| formula | symmetry | theory | cell volume V [Å³] | number of atoms in the cell |
|---|---|---|---|---|
| intermetallic CoPt₃Al₄ | Im3̄m | DFT-PBEsol | 219.2 | 16 |